Simulation summary

Compound & Symmetry & System & Theory & Remark & Result \\
\hline
Cu2MgSiTe3S & Cm, #8 & point defect v_Te, Wyck. 2a, frac. coords. 0.63 0 0.2 & HSE06 & further charges may be stable & transition level above valence band (+2/+1) 0.18 eV; transition level below conduction band (+2/+1) 1.54 eV; transition level above valence band (+1/0) 0.27 eV; transition level below conduction band (+1/0) 1.45 eV \\
Sr2SiO3Cl2 & I4/m, #87 & - & HSE06 & - & calculated band gap 6.69 eV \\
LuYGe2 & Amm2 & - & r2SCAN & - & calculated band gap 0.00 eV \\
Sr2InOsO6 & P21/c, #14 & - & r2SCAN & - & elastic constant (C46) 0.6 GPa \\
Mg2InSbN4 & Pmn21 & Si on Sb's site & r²SCAN with HSE06 band edges & - & unpaired electrons (charge +2) 1; unpaired electrons (charge +1) 0.00; unpaired electrons (charge 0) 1; unpaired electrons (charge -1) 0.00 \\
Ca6Al7 & R-3m & - & r2SCAN & - & states at the Fermi level per eV per atom of its element (Ca 3d) 0.53; states at the Fermi level per eV per atom of its element (Al 3p) 0.38 \\
cobalt arsenide sulfide (CoAsS) & Pmn21, #31 & shear strain of +1.2% between the [010] and [001] directions & PBEsol+DMFT & - & largest lasting moment of a d shell in the paramagnet 0.000 μB; largest instantaneous moment of a d shell 1.323 μB \\
Hf6CoSb2 & P-62m, #189 & - & r2SCAN & - & shear modulus 79 GPa; Young's modulus 197 GPa \\
Hf2Zr3N4 & C2/m, #12 & (103) surface plane & r2SCAN & - & work function 2.68 eV \\
Tl3NbSe4 & I-43m & (110) surface, ending in half a plane of Tl over Se, from the bulk band edges & r²SCAN+rVV10 & - & surface electron affinity 3.17 eV \\
MoTc2 & P-3m1, #164 & - & r²SCAN+rVV10 & - & formation energy 0.11 eV/atom \\
RbCd4As2P & R-3m, #166 & - & r²SCAN+rVV10 & - & field gradient Vzz (Rb) -3.62 ×10²¹ V/m²; field gradient's asymmetry (Rb) 0.00; quadrupole coupling size (Rb) 11.7 MHz; highest NQR line (Rb) 5.84 MHz; field gradient Vzz (As) 3.74 ×10²¹ V/m²; field gradient's asymmetry (As) 0.00 \\
La8SnSb5 & I-4 & - & r²SCAN+rVV10 & - & states at the Fermi level per eV per atom of its element (La 5d) 1.51; states at the Fermi level per eV per atom of its element (La 4f) 0.14; states at the Fermi level per eV per atom of its element (Sn 5s) 0.010; states at the Fermi level per eV per atom of its element (Sn 5p) 0.26; states at the Fermi level per eV per atom of its element (Sb 5s) 0.009; states at the Fermi level per eV per atom of its element (Sb 5p) 0.15 \\
strontium yttrium tantalate (Sr2YTaO6) & C2/m, #12 & - & r²SCAN shifted to the HSE06 gap & - & refractive index at long wavelengths 1.95; electronic permittivity 3.82; refractive index at 589 nm 1.99; birefringence at long wavelengths 0.019; birefringence at 589 nm 0.020; Abbe number 39 \\
thorium triselenide (ThSe3) & P21/m, #11 & - & r²SCAN with spin–orbit coupling & The undoped crystal's own electrons and holes change the coefficient by 10 μV/K or more up to 10¹⁸ per cm³ at 900 K, and the second set's often at heavier doping and lower temperature too. Those values hang on the gap, and on giving electrons and holes the same relaxation time. r2SCAN usually makes a gap too narrow. HSE06 gives these bands a gap of 2.04 eV & undoped Seebeck coefficient (best conducting, 900 K) -826 μV/K; undoped Seebeck coefficient (second, 900 K) 635 μV/K; undoped Seebeck coefficient (third, 900 K) 71 μV/K \\
Mo2O3(PO4)2 & Pnma & - & HSE06 & - & calculated band gap 3.08 eV \\
Sr2GaGeN & P21/m & Gd on Sr's site, site 2e at 0.2 0.25 0.97 & HSE06 & 4f levels left out & transition level above valence band (+1/0) 0.47 eV; transition level below conduction band (+1/0) 0.02 eV \\
Sr6Bi2AsI3 & C2/m, #12 & - & r²SCAN+rVV10 & - & mean Bader charge (Sr) 1.44 e; mean Bader charge (Bi) -1.96 e; mean Bader charge (As) -2.05 e; mean Bader charge (I) -0.88 e \\
CsNaPdBi2 & Cmcm, #63 & - & r²SCAN+rVV10 & - & mean Bader charge (Cs) 0.67 e; mean Bader charge (Na) 0.82 e; mean Bader charge (Pd) -0.57 e; mean Bader charge (Bi) -0.46 e \\
Ag3Ga5 & Pmm2, #25 & - & r2SCAN & - & interband ε2 (0.5 eV) 219; interband ε2 (0.75 eV) 111; interband ε2 (1 eV) 65; interband ε2 (1.25 eV) 49; interband ε2 (1.5 eV) 38; interband ε2 (2 eV) 17 \\
Rh3Ir2Pt3 & Immm, #71 & - & r2SCAN & - & states at the Fermi level per eV per atom of its element (Rh 4d) 1.39; states at the Fermi level per eV per atom of its element (Ir 5d) 1.24; states at the Fermi level per eV per atom of its element (Pt 5d) 0.90 \\
Cs2RbCa2F7 & I4/mmm, #139 & - & r2SCAN & - & nearest neighbours (Ca–F) 2.23 Å; nearest neighbours (Cs–F) 2.97 Å; nearest neighbours (Rb–F) 3.12 Å \\
HfNi8 & I4/mmm, #139 & (100) surface plane, 7.6 Å thick film & PBEsol & - & magnetic moment 0.33 μB/atom \\
Ca3TaAs3O & Pnma, #62 & - & r2SCAN & - & hole mass (along a) 0.91 m_e; hole mass (along c) 2.9 m_e; hole mass (along b) 4.5 m_e \\
SrMgNiH4 & P213, #198 & - & r2SCAN & - & largest Pockels coefficient 3.53 pm/V; largest n3r 56.5 pm/V; largest n3r over the permittivity along the field 3.25 pm/V; refractive index 2.52 \\
Cr3Zn & Cmmm, #65 & - & MS-PBEl & doubtful: it includes the strain energy of another functional's geometry & formation energy 0.23 eV/atom \\
Nb4Zn & C2/m, #12 & - & r2SCAN & - & width of hyperbolic range 0.00 eV; mean interband ε2 from 800 to 2500 nm 64 \\
nickel(III) fluoride (NiF3) & R-3, #148 & - & r²SCAN+U & - & magnetic moment 0.25 μB/atom \\
MgPd2CuH & P4/mmm, #123 & - & r2SCAN & - & interband ε2 (0.5 eV) 7.9; interband ε2 (0.75 eV) 14; interband ε2 (1 eV) 37; interband ε2 (1.25 eV) 59; interband ε2 (1.5 eV) 34; interband ε2 (2 eV) 22 \\
calcite-type gallium orthoborate & - & - & r2SCAN & - & density 4.98 g/cm³; cohesive energy 5.85 eV/atom \\
La3Al5S12 & Ia-3d & - & r2SCAN & - & rms displacement along one axis at 0 K (La) 0.037 Å; rms displacement along one axis at 0 K (Al) 0.052 Å; rms displacement along one axis at 0 K (S) 0.051 Å \\
bixbyite diindium trioxide & Ia-3, #206 & v_In-Sn_In pair & HSE06 & the host may rearrange around Sn_In–v_In(+1) & transition level above valence band (+1/-2) 1.83 eV; transition level below conduction band (+1/-2) 0.78 eV \\